r2SCAN gives Tm(HCO2)3 (thulium formate) (R3m, #160) a largest linear electro-optic coefficient of 2.72 pm/V, a maximum electro-optic figure of merit n³r of 14.0 pm/V and a highest n³r normalized by the relative permittivity in the field direction of 1.83 pm/V.
r2SCAN gives half-Heusler ZrFeTe a largest linear electro-optic coefficient of 2.05 pm/V, a maximum electro-optic figure of merit n³r of 165 pm/V, a highest n³r normalized by the relative permittivity in the field direction of 4.83 pm/V and a real part of the refractive index of 4.314.